DFT results

Task: estimate the r2SCAN+rVV10 result for W5Si3(100) grown on MgCN2(01-12) (remark: this method failed a lab check: work of separation).
Answer: work of separation (WoS) 0.924 J m-2

Q: What does r2SCAN+rVV10 give for YGa2(11-20) grown on PtSi(101)?
A: The work of separation (WoS) is 2.80 J m-2, the minimum interfacial distance is 2.45 Å and the contact potential difference Φ(YGa2) − Φ(PtSi) is -0.745 eV.

Task: estimate the r2SCAN+rVV10 result for t-ZrO2(100) grown on MgTe(11-20), fit 2.
Answer: work of separation (WoS) 1.05 J m-2, minimum interfacial distance 1.94 Å and interface dipole Δ -2.28 eV

Q: What does r2SCAN+rVV10 give for Fm-3m Ni(100) on P2/c YTaO4(11-1) (remark: this method failed a lab check: work of separation)?
A: The work of separation (WoS) is 1.41 J m-2.

Task: estimate the r2SCAN+rVV10 result for ZrTe2(0001) grown on Ti3Al(0001).
Answer: work of separation (WoS) 1.67 J m-2, minimum interfacial distance 2.64 Å and contact potential difference Φ(ZrTe2) − Φ(Ti3Al) 0.57 eV

Task: estimate the r2SCAN+rVV10 result for CuRhO2(01-12) grown on PdSe2(001).
Answer: work of separation (WoS) 1.25 J m-2, minimum interfacial distance 2.36 Å and interface dipole Δ 0.322 eV

Q: What does r2SCAN+rVV10 give for Ni(111) on a C(0001) (graphite structure) substrate (remark: this method failed its lab check)?
A: The interfacial cleavage energy is 0.49 J m-2, the adhesion work (no more than twice the surface energy of the metal) is 0.49 J m-2 and the Young contact angle θY is 143 deg.
When Ni on C (graphite) is measured, the work of adhesion is 2.985 J/m² (1773 K, liquid metal, contact angle).

Q: What does r2SCAN+rVV10 give for CuAu3(100) grown on Mg2NF(001) (remark: this method failed a lab check: work of separation)?
A: The work of separation (WoS) is 1.67 J m-2.

Q: What does r2SCAN+rVV10 give for Ag(110) grown on cubic ZrO2(110) (remark: this method failed a lab check: work of separation)?
A: The work of separation (WoS) is 0.907 J m-2.

Q: What does r2SCAN+rVV10 give for Pmn21 Cu2MgSiS4(010) on Fm-3m Cs2ZrCl6(111)?
A: The work of separation (WoS) is 0.27 J m-2, the minimum interfacial distance is 3.06 Å and the interface dipole Δ is 0.65 eV.

Task: estimate the r2SCAN+rVV10 result for In(110) grown on Ni3P(110).
Answer: work of separation (WoS) 1.91 J m-2, minimum interfacial distance 2.50 Å and contact potential difference Φ(In) − Φ(Ni3P) -0.800 eV

Task: estimate the r2SCAN+rVV10 result for Hf2S(10-12) grown on MgWO4(11-1) (remark: this method failed a lab check: work of separation).
Answer: work of separation (WoS) 3.19 J m-2

Task: estimate the r2SCAN+rVV10 result for R-3m Ba3As2O8(01-12) on Pnma CaZrO3(001).
Answer: work of separation (WoS) 1.23 J m-2, minimum interfacial distance 2.35 Å and interface dipole Δ -0.692 eV

Task: estimate the r2SCAN+rVV10 result for Co2FeGa(110) grown on HfGeTe4(010) (remark: this method failed a lab check: work of separation).
Answer: work of separation (WoS) 0.954 J m-2

Q: What does r2SCAN+rVV10 give for Rh2P(110) grown on RbCaF3(110) (remark: this method failed a lab check: work of separation)?
A: The work of separation (WoS) is 0.545 J m-2.

Q: What does r2SCAN+rVV10 give for Ti5Si3(10-10) grown on VN(100)?
A: The work of separation (WoS) is 3.69 J m-2, the minimum interfacial distance is 1.94 Å and the contact potential difference Φ(Ti5Si3) − Φ(VN) is -0.0730 eV.

Task: estimate the r2SCAN+rVV10 result for CoGe(110) grown on Ge4As2Te7(0001) (remark: this method failed a lab check: work of separation).
Answer: work of separation (WoS) 1.72 J m-2

Q: What does r2SCAN+rVV10 give for Ag(111) on an AlN(10−10) (wurtzite type) substrate (remark: this method failed its lab check)?
A: The interfacial cleavage energy is 1.51 J m-2, the adhesion work (no more than twice the surface energy of the metal) is 1.51 J m-2 and the Young contact angle θY is 77 deg.

Task: estimate the r2SCAN+rVV10 result for PrH2(111) grown on YN(100) (remark: this method failed a lab check: work of separation).
Answer: work of separation (WoS) 1.16 J m-2

Q: What does r2SCAN+rVV10 give for BaCl2(100) grown on cubic CdSe(110)?
A: The work of separation (WoS) is 0.43 J m-2, the minimum interfacial distance is 2.59 Å and the interface dipole Δ is -0.38 eV.

Q: What does r2SCAN+rVV10 give for rock-salt NbN(100) grown on YScO3(001) (remark: this method failed a lab check: work of separation)?
A: The work of separation (WoS) is 2.24 J m-2.

Task: estimate the r2SCAN+rVV10 result for Cu2SiSe3(010) grown on CaF2(110).
Answer: work of separation (WoS) 0.774 J m-2, minimum interfacial distance 1.69 Å and interface dipole Δ 2.58 eV

Q: What does r2SCAN+rVV10 give for Ga2AsP(100) [zincblende (110)] grown on CaTa4O11(11-20)?
A: The work of separation (WoS) is 1.01 J m-2 and the minimum interfacial distance is 1.91 Å.

Task: estimate the r2SCAN+rVV10 result for R-3c GaF3(01-12) on I4/mmm SrO2(001).
Answer: work of separation (WoS) 0.377 J m-2, minimum interfacial distance 2.52 Å and interface dipole Δ 0.612 eV

Q: What does r2SCAN+rVV10 give for Pd(111) grown on Zr(0001)?
A: The work of separation (WoS) is 5.38 J m-2, the minimum interfacial distance is 2.49 Å and the contact potential difference Φ(Pd) − Φ(Zr) is 0.899 eV.

Task: estimate the r2SCAN+rVV10 result for TmMg(100) grown on hexagonal MoS2(0001) (remark: this method failed a lab check: work of separation).
Answer: work of separation (WoS) 1.86 J m-2

Task: estimate the r2SCAN+rVV10 result for Ta4N5(001) grown on TiP2S6(110) (remark: this method failed a lab check: work of separation).
Answer: work of separation (WoS) 1.01 J m-2

Task: estimate the r2SCAN+rVV10 result for PdSb2(111) grown on Ir4Si5(001).
Answer: work of separation (WoS) 2.19 J m-2, minimum interfacial distance 2.35 Å and contact potential difference Φ(PdSb2) − Φ(Ir4Si5) 0.27 eV

Task: estimate the r2SCAN+rVV10 result for ZrAl3(001) grown on Cr2AlC(0001).
Answer: work of separation (WoS) 4.47 J m-2, minimum interfacial distance 2.46 Å and contact potential difference Φ(ZrAl3) − Φ(Cr2AlC) -0.50 eV

Task: estimate the r2SCAN+rVV10 result for I41/amd YSi2(001) on P63mc CdS(10-10) (remark: this method failed a lab check: work of separation).
Answer: work of separation (WoS) 0.71 J m-2

Task: estimate the r2SCAN+rVV10 result for zinc-blende BN(110) grown on CaO(100).
Answer: work of separation (WoS) 0.820 J m-2, minimum interfacial distance 1.39 Å and interface dipole Δ 2.46 eV

Q: What does r2SCAN+rVV10 give for Ir(111) on Si3N4(10−10) (β-silicon nitride structure) (remark: this method failed its lab check)?
A: The interfacial cleavage energy is 2.40 J m-2, the adhesion work (no more than twice the surface energy of the metal) is 2.40 J m-2 and the Young contact angle θY is 100 deg.